r2SCAN meta-GGA gives orthorhombic Ta3SnB (Cmcm) a heat of formation of -0.26 eV atom⁻¹.

r²SCAN+rVV10 predicts that rhombohedral Ba8Rh3Se (R-3m) has a heat of formation of -0.51 eV atom⁻¹.